Calculated properties

[HSE06] HfPd (P4/nmm), +3% equibiaxial strain in (110): average volume per atom = 19 A^3/atom
[r²SCAN+rVV10] Li6CdI8 (Fm-3m): nearest-neighbour bond length d(Cd–I) = 2.99 angstrom, nearest-neighbour bond length d(Li–I) = 2.99 angstrom
[r2SCAN] BaSi6N8O (Imm2), -2.4% biaxial strain in the (001) plane: calculated minimum direct band gap = 5.018 eV
[HSE06 + SOC] Ag2ZnSnTeS3 (Cm), electrons: Seebeck coefficient at 300 K and a carrier concentration of 1e+18 cm⁻³ = -266 μV K⁻¹, Seebeck coefficient at 300 K and a carrier concentration of 1e+19 cm⁻³ = -101 μV K⁻¹, Seebeck coefficient at 300 K and a carrier concentration of 1e+20 cm⁻³ = -30 μV K⁻¹
[r²SCAN+rVV10] Nd2O2Te (103) [I4/mmm]/AlInAs2 (100) [P-4m2] [zincblende (110)] stack: W_sep = 0.94 J/m², smallest cross-interface atomic separation = 1.82 angstrom, dipole-induced potential shift at the interface = -1.73 eV
[LDA] Cr4Ga (I4/m) (remark: doubtful: the average over energy may be far from the value at the Fermi level itself, and can even change the other way): N(E) within ~0.4 eV of EF = 0.673 states/eV per atom
[r2SCAN] TmNi4Au(110) surface (F-43m), terminated by half a layer of Ni over TmNi2Au: mean in-plane tensile surface stress = 1.6 N/m
[r²SCAN+rVV10 with HSE06 band edges] HgCd2SeS2 (Cmc21), lithium dopant on a mercury site, growth conditions most conducive to defect formation (remark: further charges may be stable): defect formation energy at mid-gap = 0.32 eV
[r2SCAN] Sc4Co2Ru (R-3m), Mössbauer hyperfine parameters of 99Ru: Ru Mössbauer isomer shift with respect to ruthenium metal = 0.00 mm/s, quadrupole coupling eQV_zz at the Ru site = 0.19 mm/s, Vzz at the Ru nucleus = 2.42 ×10²¹ V/m², (Vxx − Vyy)/Vzz at the Ru site = 0.00
[r²SCAN, Reuss's bound, as under hydrostatic pressure] 1T-TiSe2 (P-3m1): bulk elastic modulus = 18 GPa
[PBEsol] Sr7Ru2O12 (Pbam): bulk elastic modulus = 101 GPa
[r²SCAN+U] LiFeV(PO4)2F2 (P1): total magnetic moment per atom = 0.0 Bohr magnetons per atom
[r2SCAN] LaScPt2Si2(0001) surface (P-3m1), terminated by half a layer of La over PtSi: electron work function = 1.7 eV
[PET-OMat-S (machine-learned potential)] vacancy-ordered double perovskite Cs2HfBr6 (Fm-3m): average volume per atom = 39 A^3/atom
[r²SCAN+U shifted to the HSE06 gap] NiAl2GeO6 (R3): n(E ⊥ c) at 589 nm = 1.88, n (E ∥ c, λ = 589 nm) = 1.86
[HSE06] Cs2SrPa2O7 (I4/mmm): calculated Eg^dir = 5.06 eV, calculated band gap including spin-orbit coupling = 4.60 eV, calculated SOC-corrected minimum direct gap = 4.62 eV
[r²SCAN shifted to the HSE06 gap] PbBiCu4FeS6 (Pmc21): static refractive index n(0) = 3.32, ion-clamped dielectric constant = 11.0, refractive index at 589 nm = 3.94, double refraction at long wavelengths = 0.128, birefringence (λ = 589 nm) = 0.258, threshold energy for direct absorption of 1 per micrometer = 1.54 eV
[r²SCAN+rVV10] C4H2N3O4Rb (P21/c): hole effective mass along b = 4.6 m₀
[r²SCAN with HSE06 band edges] Lu3Al5O12 (Ia-3d), oxygen vacancy defect, growth conditions most conducive to defect formation (remark: further charges may be stable): defect formation energy at mid-gap = 0.66 eV
[r²SCAN+rVV10] C10H14CdN4O4 (P-1): energy above hull (E_hull) = 172 meV/atom, atomisation energy per atom = 4.63 eV per atom, mass per unit volume = 1.98 g/cm3
[r2SCAN] Cu2CdGeTe2S2 (Fmm2): stiffness matrix element C11 = 100 GPa, stiffness matrix element C12 = 29.5 GPa, stiffness matrix element C13 = 52.2 GPa, stiffness matrix element C22 = 109 GPa, stiffness matrix element C23 = 46.9 GPa, stiffness matrix element C33 = 78.9 GPa
[G0W0@r²SCAN] ordered Ga0.2Al0.8 (R-3m): inelastic lifetime τ of 2 eV electrons in the G0W0 approximation = 16.6 fs, hot-electron inelastic mean free path at 2 eV calculated with G0W0 = 25.0 nm, hot-electron inelastic mean free path at 5 eV calculated with G0W0 = 4.8 nm, G0W0 hole lifetime at 2 eV = 13.6 fs, hole λ_inel (2 eV, G₀W₀) = 19.2 nm
[r²SCAN with HSE06 band edges] ZrF4 (P21/c), oxygen dopant on a fluorine site, Wyck. 4e, frac. coords [0.01, 0.04, 0.71]: unpaired electron number in the q = +2 state = 1, unpaired electron number in the q = +1 state = 0.00, unpaired electron number in the q = 0 state = 1, unpaired electron number in the q = -1 state = 0.00
[r2SCAN] YZnSbO (P4/nmm), 300 K: phonon frequency at 50% of cumulative κ_lat (grain size 100 nm) = 75 cm⁻¹, phonon frequency at 90% of cumulative κ_lat (grain size 100 nm) = 388 cm⁻¹